DFT results

Q: What does r2SCAN+D4 give for YGa (Cmcm, No. 63)?
A: The total magnetic moment is 0.3 μB/formula unit.

Task: estimate the r2SCAN result for Ni₂CrWO₈ (Pmma, No. 51).
Answer: total magnetic moment 0.00 μB/formula unit